Calculated properties

SnVHfS6 (space group R3); rVV10; unit cell volume (hexagonal axes, Z = 3) 587.6 Å³
CuCrO4 (space group Cmcm); r2SCAN+U; unit cell volume 278.9 Å³; number of formula units Z 4
Nb2PSe2 (space group R-3m); PBE; unit cell volume (hexagonal axes, 15 atoms) 337.5 Å³
Al3Ni2Rh (space group P-3m1); HSE06; unit cell volume (6 atoms) 73.90 Å³; volume per atom 12.32 Å³
orthorhombic bismuth nickelate (space group Pnma); r²SCAN (remark: doubtful: a missing or small moment may come from starting with too little spin, or none); unit cell volume 222.0 Å³; number of formula units Z 4
Ba3In2(HPO3)6 (space group R-3); r²SCAN; unit cell volume (hexagonal axes) 2982 Å³; number of formula units Z 6
NbSe2 (niobium diselenide) (space group P63/mmc); PBE+D3(BJ); unit cell volume (Z = 4) 246.4 Å³; volume per atom 20.53 Å³
SnTiSr2O6 (space group I4/m); rigid-ion Morse (force field) (remark: doubtful); unit cell volume (20 atoms) 254.7 Å³